Compound & Space group & Functional & Result \\
\hline
NaZn2AlS4 & I-42m & PET-MAD-S 1.6+D3(BJ) (machine-learned potential) & cell volume (Z = 2) 331.8 Å³ \\
rhombohedral In$_{3}$S$_{4}$ & R$\bar{3}$m & vdW-DF-cx & cell volume (hexagonal axes) 468.1 Å³; number of formula units Z 3 \\
Zr2InN & R3m & GGA-PBEsol & cell volume (hexagonal axes, Z = 3) 204.6 Å³ \\
zinc-blende ZnO & - & rSCAN & cell volume (8 atoms) 94.66 Å³ \\
Ge3Sn3Se2Te4 & C2/m & HISS & cell volume (Z = 2) 683.7 Å³ \\
trigonal Ti$_{3}$ZrO$_{8}$ & P3m1 & GGA-PBE & cell volume (12 atoms) 314.9 Å³ \\
Al2Nb & Fddd & GGA-PBEsol & cell volume (48 atoms) 806.9 Å³ \\
trigonal Sn$_{2}$Ba & P$\bar{3}$m1 & r²SCAN & cell volume (Z = 1) 107.8 Å³ \\
monoclinic FeLiBO$_{3}$ & C2/c & r2SCAN+U & cell volume 253.2 Å³; number of formula units Z 4 \\
Cs3SeS4 & P-1 & r2SCAN+rVV10 & cell volume (16 atoms) 540.6 Å³ \\
trigonal ZrRh$_{2}$S$_{5}$ & P$\bar{3}$m1 & r2SCAN+rVV10 & cell volume (8 atoms) 163.9 Å³ \\
Ti8C5 & R-3m & r²SCAN & cell volume (hexagonal axes, Z = 3) 479.7 Å³ \\